Calculated properties

- cubic CdTe(111)B/orthorhombic Sr$_{2}$Ge(010): r2SCAN+rVV10 with HSE06 band edges VBM of CdTe relative to Sr$_{2}$Ge -0.36 eV, CBM of CdTe relative to Sr$_{2}$Ge 0.15 eV
- half-Heusler TmNiSb(100)/tetragonal AgLaOS(001): r2SCAN+rVV10 with HSE06 band edges (remark: 4f levels left out) VBM of TmNiSb relative to AgLaOS 1.55 eV, CBM of TmNiSb relative to AgLaOS -0.46 eV
- rhombohedral RhF$_{3}$(01$\bar{1}$2)/hexagonal ZnO(10$\bar{1}$0): r2SCAN+rVV10 with HSE06 band edges VBM of RhF$_{3}$ relative to ZnO -0.413 eV, CBM of RhF$_{3}$ relative to ZnO 0.268 eV
- tetragonal InGaSb$_{2}$(001) [zincblende (100)]/cubic RbCaF$_{3}$(100): r2SCAN+rVV10 with HSE06 band edges VBM of InGaSb$_{2}$ relative to RbCaF$_{3}$ 5.68 eV, CBM of InGaSb$_{2}$ relative to RbCaF$_{3}$ -2.92 eV